* Sr2GeSe4 in Ama2, Ni on Ge's site: hybrid DFT (HSE06) (+2/+1) CTL above the VBM 0.11 eV, (+2/+1) CTL below the CBM 2.59 eV, (+1/0) CTL above the VBM 0.38 eV, (+1/0) CTL below the CBM 2.33 eV, (0/−1) CTL above the VBM 0.69 eV, (0/−1) CTL below the CBM 2.01 eV
* Zr6Zn23 in No. 225: DFT (r2SCAN) zirconium 4d density of states at the Fermi energy per eV per zirconium atom 1.41, zinc 3d density of states at the Fermi energy per eV per zinc atom 0.011